Computed values

crystal; symmetry; functional; result
tetragonal Ta2Ni2Ir; P4/mbm; DFT (r2SCAN); "shear modulus 134 GPa; Young's modulus of elasticity 346 GPa; Poisson's ratio σ 0.29; crystal density 16 g/cm3; bulk modulus B 273 GPa; universal anisotropy index (5G_V/G_R + K_V/K_R − 6) 0.04"
hexagonal Y2Ni12P7; P-6; DFT (r2SCAN); "shear modulus 79.1 GPa; Young's modulus of elasticity 208 GPa; Poisson's ratio σ 0.31; crystal density 7.12 g/cm3; bulk modulus B 184 GPa; universal anisotropy index (5G_V/G_R + K_V/K_R − 6) 0.03"
hexagonal NaNbSe2; P6_3/mmc; DFT (r2SCAN); "shear modulus 44.5 GPa; Young's modulus of elasticity 110 GPa; Poisson's ratio σ 0.23; crystal density 5.57 g/cm3; bulk modulus B 68.1 GPa; universal anisotropy index (5G_V/G_R + K_V/K_R − 6) 0.08"
(SF3)(BF4); P63mc; r²SCAN+D3; "shear modulus 3 GPa; Young's modulus of elasticity 9 GPa"
monoclinic V4As3; C2/m; DFT (r2SCAN); "shear modulus 80.5 GPa; Young's modulus of elasticity 193 GPa; Poisson's ratio σ 0.20; crystal density 6.54 g/cm3; bulk modulus B 103 GPa; universal anisotropy index (5G_V/G_R + K_V/K_R − 6) 0.51"
hexagonal GdAuSn; P6_3mc; DFT (r2SCAN); "shear modulus 46.3 GPa; Young's modulus of elasticity 117 GPa; Poisson's ratio σ 0.27; crystal density 10.9 g/cm3; bulk modulus B 82.0 GPa; universal anisotropy index (5G_V/G_R + K_V/K_R − 6) 0.22"
Ru2O5; C2/c; DFT (r2SCAN); "shear modulus 97 GPa; Young's modulus of elasticity 245 GPa"
orthorhombic V5GaC2; Immm; DFT (r2SCAN); "shear modulus 114 GPa; Young's modulus of elasticity 294 GPa"
Zn3GaCr8S16; R3m; DFT (r2SCAN); "shear modulus 45.2 GPa; Young's modulus of elasticity 116 GPa; Poisson's ratio σ 0.28; crystal density 3.96 g/cm3; bulk modulus B 88.9 GPa; universal anisotropy index (5G_V/G_R + K_V/K_R − 6) 0.22"
monoclinic Sr3NiScO6; C2/c; r²SCAN+U; "shear modulus 65.2 GPa; Young's modulus of elasticity 166 GPa; Poisson's ratio σ 0.27; crystal density 5.27 g/cm3; bulk modulus B 121 GPa; universal anisotropy index (5G_V/G_R + K_V/K_R − 6) 0.63"
V2MnGe; Ama2; DFT (r2SCAN); "shear modulus 102 GPa; Young's modulus of elasticity 245 GPa; Poisson's ratio σ 0.20; crystal density 7.33 g/cm3; bulk modulus B 138 GPa; universal anisotropy index (5G_V/G_R + K_V/K_R − 6) 0.17"
orthorhombic Sc2CoAgGa4; Amm2; DFT (r2SCAN); "shear modulus 54.3 GPa; Young's modulus of elasticity 139 GPa; Poisson's ratio σ 0.28; crystal density 6.76 g/cm3; bulk modulus B 105 GPa; universal anisotropy index (5G_V/G_R + K_V/K_R − 6) 0.98"
triclinic VP2O7; P-1; r²SCAN+U; "shear modulus 40.7 GPa; Young's modulus of elasticity 93.5 GPa; Poisson's ratio σ 0.15; crystal density 2.97 g/cm3; bulk modulus B 40.7 GPa; universal anisotropy index (5G_V/G_R + K_V/K_R − 6) 1.5"
CaMnO2; R-3m; r²SCAN+U; "shear modulus 66.5 GPa; Young's modulus of elasticity 172 GPa; Poisson's ratio σ 0.29; crystal density 4.30 g/cm3; bulk modulus B 136 GPa; universal anisotropy index (5G_V/G_R + K_V/K_R − 6) 0.29"
monoclinic Ba2GaGeN; P2_1/m; DFT (r2SCAN); "shear modulus 25 GPa; Young's modulus of elasticity 64 GPa"
LiMg2N2; P-3m1; DFT (r2SCAN); "shear modulus 30 GPa; Young's modulus of elasticity 82 GPa"
Tm3Co2Ge4; C2/m; DFT (r2SCAN); "shear modulus 62.3 GPa; Young's modulus of elasticity 156 GPa; Poisson's ratio σ 0.25; crystal density 9.38 g/cm3; bulk modulus B 104 GPa; universal anisotropy index (5G_V/G_R + K_V/K_R − 6) 0.56"
monoclinic TaSbO5; Cc; r²SCAN+rVV10; "shear modulus 87 GPa; Young's modulus of elasticity 219 GPa"
Sr2IrPdGa4; Amm2; DFT (r2SCAN); "shear modulus 27.5 GPa; Young's modulus of elasticity 71.9 GPa; Poisson's ratio σ 0.30; crystal density 7.23 g/cm3; bulk modulus B 58.6 GPa; universal anisotropy index (5G_V/G_R + K_V/K_R − 6) 1.1"
orthorhombic DyCoSn; Pnma; DFT (PBEsol); "shear modulus 38 GPa; Young's modulus of elasticity 101 GPa"
V5As3; I4/mcm; DFT (r2SCAN); "shear modulus 91.0 GPa; Young's modulus of elasticity 216 GPa; Poisson's ratio σ 0.19; crystal density 7.17 g/cm3; bulk modulus B 116 GPa; universal anisotropy index (5G_V/G_R + K_V/K_R − 6) 0.07"
InSbSe4; P2/m; r²SCAN+rVV10; "shear modulus 17.9 GPa; Young's modulus of elasticity 45.4 GPa; Poisson's ratio σ 0.27; crystal density 5.88 g/cm3; bulk modulus B 26.4 GPa; universal anisotropy index (5G_V/G_R + K_V/K_R − 6) 3.2"
Sc4NiIrCu2; R-3m; DFT (r2SCAN); "shear modulus 49.1 GPa; Young's modulus of elasticity 129 GPa; Poisson's ratio σ 0.32; crystal density 7.01 g/cm3; bulk modulus B 118 GPa; universal anisotropy index (5G_V/G_R + K_V/K_R − 6) 0.08"
Nb2Co; I4/mcm; DFT (r2SCAN); "shear modulus 66 GPa; Young's modulus of elasticity 179 GPa"